DFT results

Formula & Space group & Case & Functional & Result & lab value \\
\hline
Zn6S5Se & P-4m2, no. 115 & - & Stillinger-Weber (force field) & volume 20 Å³ per atom & - \\
tetragonal Heusler Rh2MnSb & - & - & DFT-r2SCAN & volume 15 Å³ per atom & - \\
intermetallic Li2TlIn & Fm-3m, no. 225 & - & isotropic Eliashberg theory in PBEsol, with spin-orbit coupling & superconducting temperature by isotropic Eliashberg theory, with spin-orbit coupling 2.5 K & - \\
lutetium nitride Lu3N2 & R-3m, no. 166 & - & DFT-r2SCAN & largest atomic moment 0.06 μB; magnetisation 0.09 T; size of the spin polarisation at Fermi level 14 %; lead of parallel spins over the best other order 29 meV per magnetic atom & - \\
rock-salt titanium carbide & Fm-3m, no. 225 & -1.5% axial strain along [111] at fixed cross-section & DFT-PBEsol & mean distance to the nearest neighbour 2.136 Å; shortest distance from C to its first shell of neighbours 2.136 Å; longest distance from C to its first shell of neighbours 2.136 Å & - \\
ZnSiO3 & R-3c & - & DFT-PBEsol & lowest optical phonon at the zone centre (negative if imaginary) 83.46 cm⁻¹; mean electronic relative permittivity 3.910; long-wavelength refractive index (mean over directions) 1.977; birefringence (extraordinary less ordinary index) -0.033 & ZnSiO3 (amorphous): refractive index 1.65 (at 589 nm) \\
lithium nickel iron fluoride LiNiFeF5 & C2/c, no. 15 & - & r²SCAN+U & largest atomic moment 3.44 μB; magnetisation 0.00 T; lead of parallel spins over the best other order -3.8 meV per magnetic atom & - \\
ordered Mg0.75Zn0.25O & I4/mmm, no. 139 & - & DFT-PBEsol & elastic constant C33 278.5 GPa; elastic constant C44 127.0 GPa; Poisson's ratio (Hill average) 0.229; longitudinal speed of sound in a polycrystal 8.371 km/s; transverse speed of sound in a polycrystal 4.960 km/s; elastic Debye temperature 773.7 K & - \\
Pb3H2S3Br2 & Cm & - & DFT-HSE06 & theoretical band gap 1.5 eV & - \\
scandium niobium nitride Sc3Nb2N6 & C2/m, no. 12 & - & DFT-r2SCAN & energy of formation -1.6 eV per atom & - \\
scandium molybdenum carbide ScMoC2 & P63/mmc, no. 194 & - & anisotropic Eliashberg theory in r²SCAN & superconducting temperature by anisotropic Eliashberg theory in r2SCAN 48.9 K & - \\
sodium lithium zinc bromide NaLiZnBr4 & Pna21, no. 33 & - & r²SCAN+rVV10 & lowest optical vibration at Γ 22 cm⁻¹; highest vibration at Γ, with the longitudinal shift 368 cm⁻¹; mean frequency of the polar vibrations 140 cm⁻¹ & - \\